Ti3VN (Pm-3m) / DFT (r2SCAN) / real dielectric function ε1(633 nm): 4.2 / imaginary dielectric function ε2(633 nm): 18
TlCuTeSe3 (Cmcm) / r²SCAN+rVV10 / real dielectric function ε1(633 nm): 8.0 / imaginary dielectric function ε2(633 nm): 23
HfTiMnFe (F-43m) / DFT (r2SCAN) / real dielectric function ε1(633 nm): 2.8 / imaginary dielectric function ε2(633 nm): 13
HfTiNbPt (P4mm) / DFT (r2SCAN) / real dielectric function ε1(633 nm): -8.8 / imaginary dielectric function ε2(633 nm): 25
Sc8CuC4 (I4/m) / DFT (r2SCAN) / real dielectric function ε1(633 nm): 3.9 / imaginary dielectric function ε2(633 nm): 10
Pa4OsRh3 (Pmm2) / DFT (r2SCAN) / real dielectric function ε1(633 nm): 6.2 / imaginary dielectric function ε2(633 nm): 25
MgTiPdAu (F-43m) / DFT (r2SCAN) / real dielectric function ε1(633 nm): -0.90 / imaginary dielectric function ε2(633 nm): 14
Fe2Al (I4/mmm) / DFT (r2SCAN) / real dielectric function ε1(633 nm): -3.0 / imaginary dielectric function ε2(633 nm): 15